[DFT (r2SCAN)] Be12LaSi in Fm-3c: unit cell volume (Z = 8) = 1177 Å³, volume per atom = 10.51 Å³
[LAK] AuBa in R-3m: unit cell volume (hexagonal axes) = 529.1 Å³, number of atoms in the cell = 12